Calculated properties

According to DFT (r2SCAN), Ac<sub>2</sub>HfP<sub>2</sub>N<sub>6</sub> (R-3m, #166) has a P–N nearest-neighbor distance of 1.62 Å, a Hf–N nearest-neighbor distance of 2.15 Å and an Ac–N nearest-neighbor distance of 2.87 Å.